At the HSE06 + SOC level, SnTaO3 (C2) shows an undoped σ/τ along the least conducting axis at 300 K of 0.018 ×10¹⁸ per Ω m s, an undoped σ/τ along the least conducting axis at 600 K of 0.054 ×10¹⁸ per Ω m s and an undoped σ/τ along the least conducting axis at 900 K of 0.091 ×10¹⁸ per Ω m s.
According to r2SCAN, SnPtYb (P-62m) has an imaginary part of the interband dielectric function at 3 eV of 10 and an imaginary part of the interband dielectric function at 5 eV of 7.8.
At the r2SCAN level, GaCoSc4 (C2/c) shows a Curie point of 70 K, a MFA critical temperature Tc of 89 K, a Curie–Weiss temperature of 89 K and an energy span of the magnon dispersion of 40 meV.
According to HSE06, the F-43m AlP(110)/I-42d AgGaS2(110) interface, fit 2 (remark: this method missed its lab check) has a VBM of AlP relative to AgGaS2 of 0.18 eV and a CBM of AlP relative to AgGaS2 of 0.16 eV.